Calculated properties

With DFT-r2SCAN, we obtain for Zr3Co2Pd intermetallic in No. 123 a mean ε2 over 800–2500 nm (interband only, no Drude term) of 41.